Calculations on CoNi$_{2}$ [I4$_{1}$/amd] with PBEsol+DMFT yield an electronic heat capacity coefficient of 69.12 mJ/(mol K²).
Calculations on amorphous hafnium tantalum aluminum oxide (Ta/(Hf+Ta+Al) = 0.22, Al/(Hf+Ta+Al) = 0.19) with r²SCAN+rVV10 (remark: a learned potential made the glass) yield a vibrational entropy at 300 K of 2.27 k_B per atom and an energy of zero-point motion of 72.7 meV atom⁻¹.
With r2SCAN, we obtain for FeZnZr$_{2}$ [P4/mmm] an energy above hull (E$_{hull}$) of 82 meV atom⁻¹, a cohesion energy of 4.53 eV/atom, a total density of states (TDOS) at E$_{F}$ of 0.60 per eV per atom, a band-structure Sommerfeld coefficient γ$_{band}$ of 5.68 mJ/(mol K²) and a ρ$_{calc}$ of 7.14 g/cm³.
With r²SCAN+DMFT at 600 K with a fixed double counting, we obtain for B$_{2}$Mn$_{6}$Si [Immm] a DMFT magnetic-ion character of the band-edge states (lesser of the two edge values, 0 if there is no gap or a broad band defines it) of 0.00 % and an electronic heat capacity coefficient by DMFT of 66.6 mJ/(mol K²).
Calculations on GaMg$_{2}$Sr [P4/nmm] with r2SCAN yield an energy above hull (E$_{hull}$) of 52 meV atom⁻¹, a cohesion energy of 2.25 eV/atom, a total density of states (TDOS) at E$_{F}$ of 0.46 per eV per atom, a band-structure Sommerfeld coefficient γ$_{band}$ of 4.40 mJ/(mol K²) and a ρ$_{calc}$ of 3.14 g/cm³.
With PBEsol+DMFT, we obtain for NV$_{2}$Zr [P4/nmm] an electronic heat capacity coefficient of 10.856 mJ/(mol K²).
Calculations on IrNiRh$_{2}$ [C2/m] with r2SCAN yield an energy above hull (E$_{hull}$) of 30 meV atom⁻¹, a cohesion energy of 5.65 eV/atom, a total density of states (TDOS) at E$_{F}$ of 0.94 per eV per atom, a band-structure Sommerfeld coefficient γ$_{band}$ of 8.84 mJ/(mol K²), a ρ$_{calc}$ of 14.42 g/cm³ and a ΔE$_{f}$ with SOC of 0.004 eV/atom.
With r2SCAN, we obtain for C$_{2}$Ga$_{2}$Mo$_{3}$Ta [P3m1] an energy above hull (E$_{hull}$) of 69 meV atom⁻¹, a cohesion energy of 5.95 eV/atom, a total density of states (TDOS) at E$_{F}$ of 0.53 per eV per atom, a band-structure Sommerfeld coefficient γ$_{band}$ of 10.08 mJ/(mol K²), a ρ$_{calc}$ of 9.72 g/cm³ and a ΔE$_{f}$ with SOC of -0.234 eV/atom.
With PBEsol+DMFT, we obtain for Al$_{2}$GeMn$_{2}$Si [Imma] an electronic heat capacity coefficient of 85.56 mJ/(mol K²).
Calculations on Sc$_{2}$TiZn$_{3}$ [P4/mmm] with r2SCAN yield an energy above hull (E$_{hull}$) of 21 meV atom⁻¹, a cohesion energy of 3.20 eV/atom, a total density of states (TDOS) at E$_{F}$ of 0.54 per eV per atom, a band-structure Sommerfeld coefficient γ$_{band}$ of 7.62 mJ/(mol K²) and a ρ$_{calc}$ of 5.30 g/cm³.
With r2SCAN, we obtain for CoLiN$_{2}$Sr$_{2}$ [P4$_{2}$/mnm] a C$_{V}$ at 50 K of 28.2 J/(mol K), a C$_{V}$ at 100 K of 67.8 J/(mol K), a C$_{V}$ at 200 K of 108.6 J/(mol K), a C$_{V}$ at 298 K of 126.0 J/(mol K), a C$_{V}$ at 600 K of 142.8 J/(mol K) and a C$_{V}$ at 1000 K of 147.0 J/(mol K).
Calculations on Ga$_{3}$In$_{12}$Sn [Pmmm] with r2SCAN yield a cohesion energy of 2.47 eV/atom, a total density of states (TDOS) at E$_{F}$ of 0.44 per eV per atom, a band-structure Sommerfeld coefficient γ$_{band}$ of 16.5 mJ/(mol K²), a ρ$_{calc}$ of 7.11 g/cm³ and a ΔE$_{f}$ with SOC of 0.061 eV/atom.
With r2SCAN, we obtain for CuInTi [P6$_{3}$/mmc] an energy above hull (E$_{hull}$) of 58 meV atom⁻¹, a cohesion energy of 3.81 eV/atom, a total density of states (TDOS) at E$_{F}$ of 0.71 per eV per atom, a band-structure Sommerfeld coefficient γ$_{band}$ of 5.04 mJ/(mol K²) and a ρ$_{calc}$ of 7.51 g/cm³.
Calculations on CoPd2PtSe6 [R-3] with PBEsol+DMFT yield an electronic heat capacity coefficient of 15.28 mJ/(mol K²).
Calculations on Ba2LaNb5O15 [P4/mbm] with r2SCAN yield an energy above hull (E$_{hull}$) of 5 meV atom⁻¹, a cohesion energy of 6.76 eV/atom, a total density of states (TDOS) at E$_{F}$ of 0.15 per eV per atom, a band-structure Sommerfeld coefficient γ$_{band}$ of 8.3 mJ/(mol K²) and a ρ$_{calc}$ of 5.88 g/cm³.
Calculations on indium titanate (In2TiO5) [Pnma] with r2SCAN yield a 50 K vibrational entropy of 9.6 J/(mol K), a 100 K vibrational entropy of 38.4 J/(mol K), a 200 K vibrational entropy of 102.4 J/(mol K), a 298 K vibrational entropy of 158.4 J/(mol K), a 600 K vibrational entropy of 279.2 J/(mol K) and a 1000 K vibrational entropy of 376.0 J/(mol K).